{"compound": "CdHg3Te4", "space_group": "#215", "method": "DFT (r2SCAN)", "unit cell volume [Å³]": 284.2, "number of formula units Z": 1}
{"compound": "PtRh5Al6", "space_group": "#65", "method": "PET-OMat-S (machine-learned potential)", "cell volume V (24 atoms) [Å³]": 329.4, "volume per atom [Å³]": 13.73}
{"compound": "rock-salt ScP", "space_group": "Fm-3m", "method": "DFT (LDA)", "cell volume [Å³]": 141.3, "number of formula units Z": 4}
{"compound": "LaNiCuSi", "space_group": "P63mc", "method": "DFT (PBEsol)", "conventional cell volume [Å³]": 140.8, "number of atoms in the cell": 8}
{"compound": "Hf3Nb5Ru4", "space_group": "#139", "method": "SevenNet-l3i5 (machine-learned potential)", "unit cell volume (24 atoms) [Å³]": 426.2}
{"compound": "InHSe", "space_group": "#2", "method": "PET-OMAD-S+D3(BJ) (machine-learned potential)", "remark": "doubtful: it relaxed to a cell whose proportions differ from the given one's by over 8%", "unit cell volume (6 atoms) [Å³]": 130.2}
{"compound": "CoNbTe2", "space_group": "P21/c", "method": "r2SCAN+rVV10", "unit cell volume [Å³]": 364.2, "number of atoms in the cell": 16}
{"compound": "KAuS2", "space_group": "#55", "method": "DFT (r2SCAN)", "volume of the unit cell [Å³]": 405.4, "number of atoms in the cell": 16}